Calculated properties

- Zn2Sn2As3P [C2]: r2SCAN+SOC (remark: The undoped crystal's own electrons and holes change the coefficient by 10 μV/K or more up to 10¹⁸ per cm³ at 600 K and up to 10¹⁹ at 900 K, and the second set's often at heavier doping and lower temperature too. Those values hang on the gap, and on giving electrons and holes the same relaxation time. r2SCAN usually makes a gap too narrow. HSE06 gives these bands a gap of 0.95 eV) intrinsic conductivity normalised by the relaxation time τ at 300 K 3.3e-05 ×10¹⁸ per Ω m s, intrinsic conductivity normalised by the relaxation time τ at 600 K 0.016 ×10¹⁸ per Ω m s, intrinsic conductivity normalised by the relaxation time τ at 900 K 0.16 ×10¹⁸ per Ω m s
- Sn2TeSe6 [C2/m]: r2SCAN+SOC (remark: The undoped crystal's own electrons and holes change the coefficient by 10 μV/K or more up to 10¹⁹ per cm³ at 600 K and up to 10²⁰ at 900 K, and the second set's often at heavier doping and lower temperature too. Those values, of which some even have their sign reversed, hang on the gap, and on giving electrons and holes the same relaxation time. r2SCAN usually makes a gap too narrow. HSE06 gives these bands a gap of 0.58 eV) intrinsic conductivity normalised by the relaxation time τ at 300 K 0.0054 ×10¹⁸ per Ω m s, intrinsic conductivity normalised by the relaxation time τ at 600 K 0.36 ×10¹⁸ per Ω m s, intrinsic conductivity normalised by the relaxation time τ at 900 K 1.8 ×10¹⁸ per Ω m s
- Ag2HgGeSeS3 [Cm]: r2SCAN+SOC (remark: The undoped crystal's own electrons and holes change the coefficient by 10 μV/K or more up to 10¹⁹ per cm³ at 600 K and up to 10²⁰ at 900 K, and the second set's often at heavier doping and lower temperature too. Those values, of which some even have their sign reversed, hang on the gap, and on giving electrons and holes the same relaxation time. r2SCAN usually makes a gap too narrow. HSE06 gives these bands a gap of 1.04 eV) intrinsic conductivity normalised by the scattering time τ along the axis of highest σ at 300 K 0.00077 ×10¹⁸ per Ω m s, intrinsic conductivity normalised by the scattering time τ along the axis of highest σ at 600 K 0.13 ×10¹⁸ per Ω m s, intrinsic conductivity normalised by the scattering time τ along the axis of highest σ at 900 K 0.82 ×10¹⁸ per Ω m s, relaxation-time-normalized conductivity at 300 K (undoped, second-highest principal value) 0.00069 ×10¹⁸ per Ω m s, relaxation-time-normalized conductivity at 600 K (undoped, second-highest principal value) 0.12 ×10¹⁸ per Ω m s, relaxation-time-normalized conductivity at 900 K (undoped, second-highest principal value) 0.77 ×10¹⁸ per Ω m s
- SrCaMg2Sn2 [P3m1]: r2SCAN+SOC (remark: The undoped crystal's own electrons and holes change the coefficient by 10 μV/K or more up to 10²⁰ per cm³ at 300 K, up to 10²⁰ at 600 K and up to 10²⁰ at 900 K, and the second set's often at heavier doping and lower temperature too. Those values, of which some even have their sign reversed, hang on the overlap, and on giving electrons and holes the same relaxation time. r2SCAN can close a real gap. HSE06 gives these bands no gap) undoped electrical conductivity over relaxation time along the a axis at 300 K 33 ×10¹⁸ per Ω m s, undoped electrical conductivity over relaxation time along the a axis at 600 K 36 ×10¹⁸ per Ω m s, undoped electrical conductivity over relaxation time along the a axis at 900 K 41 ×10¹⁸ per Ω m s, intrinsic c-axis conductivity per unit relaxation time (σc/τ) at T = 300 K 26 ×10¹⁸ per Ω m s, intrinsic c-axis conductivity per unit relaxation time (σc/τ) at T = 600 K 28 ×10¹⁸ per Ω m s, intrinsic c-axis conductivity per unit relaxation time (σc/τ) at T = 900 K 30 ×10¹⁸ per Ω m s
- Ca3BN3 [P4/mmm]: HSE06+SOC undoped electrical conductivity over relaxation time along the a axis at 900 K 0.0024 ×10¹⁸ per Ω m s, intrinsic c-axis conductivity per unit relaxation time (σc/τ) at T = 900 K 0.0018 ×10¹⁸ per Ω m s
- Cd2OS [Cmc21]: HSE06+SOC intrinsic conductivity normalised by the relaxation time τ at 600 K 0.00025 ×10¹⁸ per Ω m s, intrinsic conductivity normalised by the relaxation time τ at 900 K 0.014 ×10¹⁸ per Ω m s
- InSbSe2 [R-3m]: r2SCAN+SOC (remark: The undoped crystal's own electrons and holes change the coefficient by 10 μV/K or more up to 10²⁰ per cm³ at 300 K, up to 10²⁰ at 600 K and up to 10²⁰ at 900 K, and the second set's often at heavier doping and lower temperature too. Those values hang on the overlap, and on giving electrons and holes the same relaxation time. r2SCAN can close a real gap. HSE06 gives these bands no gap) undoped electrical conductivity over relaxation time along the a axis at 300 K 20 ×10¹⁸ per Ω m s, undoped electrical conductivity over relaxation time along the a axis at 600 K 31 ×10¹⁸ per Ω m s, undoped electrical conductivity over relaxation time along the a axis at 900 K 46 ×10¹⁸ per Ω m s, intrinsic c-axis conductivity per unit relaxation time (σc/τ) at T = 300 K 16 ×10¹⁸ per Ω m s, intrinsic c-axis conductivity per unit relaxation time (σc/τ) at T = 600 K 26 ×10¹⁸ per Ω m s, intrinsic c-axis conductivity per unit relaxation time (σc/τ) at T = 900 K 42 ×10¹⁸ per Ω m s
- CaGe3S4 [Cmcm]: HSE06+SOC undoped electrical conductivity over relaxation time along the a axis at 600 K 2.9e-05 ×10¹⁸ per Ω m s, undoped electrical conductivity over relaxation time along the a axis at 900 K 0.0027 ×10¹⁸ per Ω m s, σbb/τ at zero doping and T = 600 K 6.1e-05 ×10¹⁸ per Ω m s, σbb/τ at zero doping and T = 900 K 0.0045 ×10¹⁸ per Ω m s, intrinsic c-axis conductivity per unit relaxation time (σc/τ) at T = 600 K 0.00017 ×10¹⁸ per Ω m s, intrinsic c-axis conductivity per unit relaxation time (σc/τ) at T = 900 K 0.011 ×10¹⁸ per Ω m s
- Ba3SrCa2Te6 [C2/m]: r2SCAN+SOC intrinsic conductivity normalised by the scattering time τ along the axis of highest σ at 900 K 0.00034 ×10¹⁸ per Ω m s, relaxation-time-normalized conductivity at 900 K (undoped, second-highest principal value) 0.00034 ×10¹⁸ per Ω m s, smallest eigenvalue of the σ/τ tensor at zero doping and 900 K 0.00033 ×10¹⁸ per Ω m s
- Ba3Al2P4 [C2/c]: HSE06+SOC intrinsic conductivity normalised by the relaxation time τ at 900 K 0.00015 ×10¹⁸ per Ω m s
- TbCuPb [P6_3mc]: DFT-HSE06 undoped electrical conductivity over relaxation time along the a axis at 300 K 120 ×10¹⁸ per Ω m s, undoped electrical conductivity over relaxation time along the a axis at 600 K 120 ×10¹⁸ per Ω m s, undoped electrical conductivity over relaxation time along the a axis at 900 K 120 ×10¹⁸ per Ω m s, intrinsic c-axis conductivity per unit relaxation time (σc/τ) at T = 300 K 45 ×10¹⁸ per Ω m s, intrinsic c-axis conductivity per unit relaxation time (σc/τ) at T = 600 K 46 ×10¹⁸ per Ω m s, intrinsic c-axis conductivity per unit relaxation time (σc/τ) at T = 900 K 47 ×10¹⁸ per Ω m s
- Li3SmBi2 [P-3m1]: r2SCAN+SOC (remark: The undoped crystal's own electrons and holes change the coefficient by 10 μV/K or more up to 10²⁰ per cm³ at 300 K, up to 10²⁰ at 600 K and up to 10²⁰ at 900 K, and the second set's often at heavier doping and lower temperature too. Those values, of which some even have their sign reversed, hang on the overlap, and on giving electrons and holes the same relaxation time. r2SCAN can close a real gap. In the DFT code and without spin-orbit coupling, HSE06 gives these bands no gap) intrinsic conductivity normalised by the relaxation time τ at 300 K 36 ×10¹⁸ per Ω m s, intrinsic conductivity normalised by the relaxation time τ at 600 K 39 ×10¹⁸ per Ω m s, intrinsic conductivity normalised by the relaxation time τ at 900 K 43 ×10¹⁸ per Ω m s
- GaAl2As3 [Cc]: r2SCAN+SOC intrinsic conductivity normalised by the relaxation time τ at 900 K 0.00027 ×10¹⁸ per Ω m s
- In4Te3 [Pnnm]: r2SCAN+SOC (remark: The undoped crystal's own electrons and holes change the coefficient by 10 μV/K or more up to 10¹⁸ per cm³ at 600 K and up to 10¹⁹ at 900 K, and the second set's often at heavier doping and lower temperature too. Those values, of which some even have their sign reversed, hang on the gap, and on giving electrons and holes the same relaxation time. r2SCAN usually makes a gap too narrow. HSE06 gives these bands a gap of 0.44 eV) intrinsic c-axis conductivity per unit relaxation time (σc/τ) at T = 300 K 0.0020 ×10¹⁸ per Ω m s, intrinsic c-axis conductivity per unit relaxation time (σc/τ) at T = 600 K 0.11 ×10¹⁸ per Ω m s, intrinsic c-axis conductivity per unit relaxation time (σc/τ) at T = 900 K 0.61 ×10¹⁸ per Ω m s
- ScSeS [C2/m]: r2SCAN+SOC (remark: The undoped crystal's own electrons and holes change the coefficient by 10 μV/K or more up to 10¹⁹ per cm³ at 600 K and up to 10²⁰ at 900 K, and the second set's often at heavier doping and lower temperature too. Those values hang on the gap, and on giving electrons and holes the same relaxation time. r2SCAN usually makes a gap too narrow. HSE06 gives these bands a gap of 0.89 eV) smallest eigenvalue of the σ/τ tensor at zero doping and 300 K 0.00094 ×10¹⁸ per Ω m s, smallest eigenvalue of the σ/τ tensor at zero doping and 600 K 0.11 ×10¹⁸ per Ω m s, smallest eigenvalue of the σ/τ tensor at zero doping and 900 K 0.67 ×10¹⁸ per Ω m s
- Mo2SeS3 [P3m1]: r2SCAN+SOC (remark: The undoped crystal's own electrons and holes change the coefficient by 10 μV/K or more up to 10¹⁹ per cm³ at 900 K, and the second set's often at heavier doping and lower temperature too. Those values hang on the gap, and on giving electrons and holes the same relaxation time. r2SCAN usually makes a gap too narrow. HSE06 gives these bands a gap of 1.16 eV) undoped electrical conductivity over relaxation time along the a axis at 600 K 0.0039 ×10¹⁸ per Ω m s, undoped electrical conductivity over relaxation time along the a axis at 900 K 0.088 ×10¹⁸ per Ω m s, intrinsic c-axis conductivity per unit relaxation time (σc/τ) at T = 600 K 0.00083 ×10¹⁸ per Ω m s, intrinsic c-axis conductivity per unit relaxation time (σc/τ) at T = 900 K 0.019 ×10¹⁸ per Ω m s